| compound | space group | functional | spin magnetisation [T] |
|---|---|---|---|
| MgFe<sub>4</sub>Rh<sub>5</sub> | P4/mmm | r²SCAN+SOC | 1.54 |
| FeNiRh<sub>4</sub>Al<sub>2</sub> | P4/mmm | r²SCAN+SOC | 0.71 |